r²SCAN+rVV10 gives P2N7H12Br (P-1) a conventional cell volume (Z = 2) of 427.2 Å³.

r²SCAN predicts that monoclinic LaGd₃S₆ (P2₁/m) has a volume of the unit cell of 494.2 Å³ and a number of formula units Z of 2.